DFT results

CsCmGeS4 [P212121]
functional: r2SCAN+rVV10
volume of the conventional unit cell (28 atoms): 775.3 Å³

HfPt2S8Sn [P2/m, #10]
functional: rVV10
cell volume (Z = 1): 253.9 Å³
volume per atom: 21.16 Å³